DFT (r2SCAN) gives Al9Rh3La2 in Cmcm, #63 a total magnetic moment of 0.00 μB/formula unit.
r2SCAN0 gives Ba2HgB2O6 in Pbcn, #60 a total magnetic moment of 0.00 μB per formula unit.
DFT (r2SCAN) gives NiAs-type magnesium telluride in P63/mmc, #194 a magnetic moment of 0.00 μB per formula unit.
DFT-LDA predicts that FeCo in Pm-3m, #221 has a total spin moment per formula unit of 4.25 μB.
HISS predicts that zircon-type terbium orthovanadate (remark: other calculations of this phase find no net moment) has a magnetic moment of 6.0 μB per formula unit.
DFT (r2SCAN) predicts that CdHo in Pm-3m, #221 (remark: 4f moments left out) has a magnetic moment of 0.00 μB per formula unit.
hybrid DFT (HSE06) gives MnBrCl in Pmn21, #31 a net moment of 0.00 μB per formula unit.
DFT (r2SCAN) predicts that W3TiN4 in C2, #5 has a total magnetic moment of 0.00 μB per formula unit.
rev-vdW-DF2 gives SrTl2Te2 in P4/nmm, #129 a magnetic moment of 0.00 μB/formula unit.
DFT (r2SCAN) gives AlFeBO4 in Pnma, #62 a magnetic moment of 0.00 μB per formula unit.
r2SCAN+rVV10 gives AuAgNa4 in P4/mcc, #124 a total magnetic moment of 0.00 μB/formula unit.
DFT (PBEsol) predicts that δ-aluminum oxide hydroxide in Pmn21, #31 has a magnetic moment of 0.00 μB per formula unit.
DFT (r2SCAN) predicts that Li5As2 in R-3m has a total magnetic moment of 0.00 μB per formula unit.
DFT (r2SCAN) gives VBaGe3O9 in P-6c2, #188 a total magnetic moment per formula unit of 0.00 μB.
DFT (r2SCAN) predicts that ZnGa2SnP4 in I-42m has a magnetic moment per formula unit of 0.00 μB.
DFT (PBEsol) predicts that Ru3Mo in P63/mmc, #194 has a net magnetic moment of 0.00 μB per formula unit.
DFT (r2SCAN) gives Fe10Mo2Y in Immm, #71 a magnetic moment of 23.16 μB/formula unit.
rVV10 predicts that Li2CoMn in P4/mmm, #123 (remark: another spin order may be lower) has a magnetic moment per formula unit of 4.03 μB.
r2SCAN+rVV10 predicts that InKRb2Cl6 in Fm-3m, #225 has a total magnetic moment of 0.00 μB/formula unit.
DFT (r2SCAN) predicts that Ag2ZrGa in Cmcm has a net magnetic moment per formula unit of 0.00 μB.
r2SCAN+rVV10 predicts that FePt3 in I4/mmm has a total spin moment of 4.28 μB per formula unit.
DFT (r2SCAN) gives Fe3La2Ca3O12 in P-1, #2 a magnetic moment of 0.00 μB/formula unit.
PBEsol+SOC gives GaNi2Pt in I-4m2, #119 a magnetic moment per formula unit of 0.06 μB.
DFT (PBEsol) gives Fe4ZrHfSi2 in P4/mmm, #123 a total spin moment per formula unit of 0.00 μB.